silver chloride (No. 160) by MACE-MPA-0 (machine-learned potential) => unit cell volume (hexagonal axes, 24 atoms) 674.1 Å³
Ti4RuAlN2 (P-6m2) by r2SCAN => unit cell volume (8 atoms) 100.8 Å³
bismuth sodium titanate (No. 44) by r2SCAN+D3(BJ)-ATM => unit cell volume (Z = 2) 228.7 Å³
ZrHf₂S₄Te₂ (No. 12) by PBE+D3(BJ) => unit cell volume 449.9 Å³, number of formula units Z 2
PrLiGe (No. 189) by PET-OMat-S (machine-learned potential) => unit cell volume 207.5 Å³, number of atoms in the cell 9
CaMg2GaN3 (Imm2) by r2SCAN => unit cell volume (14 atoms) 189.0 Å³, volume per atom 13.50 Å³
NiV₂ (No. 69) by r2SCAN => unit cell volume 145.6 Å³, number of formula units Z 4
lead germanate (No. 143) by r2SCAN => unit cell volume 986.1 Å³, number of atoms in the cell 57, volume per atom 17.30 Å³
SnMgCl₆ (No. 148) by r2SCAN => unit cell volume (hexagonal axes, Z = 3) 567.6 Å³
NaSn2As2 (R-3m) by vdW-DF3-opt2 => unit cell volume (hexagonal axes, Z = 3) 389.8 Å³
VTi₂C₂ (No. 12) by r2SCAN => unit cell volume 230.8 Å³, number of atoms in the cell 20
In2GaTe2Se (P3m1) by PBEsol => unit cell volume 156.8 Å³, number of formula units Z 1, volume per atom 26.13 Å³
MnBeO₂ (No. 122) by PET-OMat-S (machine-learned potential) (remark: not the ground state) => unit cell volume 158.5 Å³, number of formula units Z 4, volume per atom 9.905 Å³
KNa2BO3 (Pmmn) by PBE => unit cell volume (Z = 2) 194.6 Å³
RhRu₅ (No. 25) by MACE-MPA-0 (machine-learned potential) => unit cell volume (Z = 2) 166.6 Å³
Al₃Cu₄Ag (No. 156) by r2SCAN => unit cell volume (8 atoms) 110.0 Å³
zircon-type PuSiO₄ by r2SCAN => unit cell volume 302.4 Å³, number of formula units Z 4
PdSnGe (F-43m) by r2SCAN => unit cell volume (Z = 4) 245.3 Å³
CuAgAu (No. 44) by LDA => unit cell volume 87.90 Å³, number of formula units Z 2
Sr₈NaN₄I₅ (No. 164) by r2SCAN => unit cell volume (Z = 1) 495.2 Å³
Au₃AgCa₈ (No. 89) by PBEsol => unit cell volume 344.2 Å³, number of formula units Z 1, volume per atom 28.68 Å³
rubidium tantalate (No. 160) by r2SCAN => unit cell volume (hexagonal axes) 198.8 Å³, number of formula units Z 3
Cu₃Pd₆Mn (No. 11) by r2SCAN => unit cell volume 278.6 Å³, number of formula units Z 2
In₃Au₃Pd₄Ni₂ (No. 156) by PBEsol => unit cell volume 189.7 Å³, number of atoms in the cell 12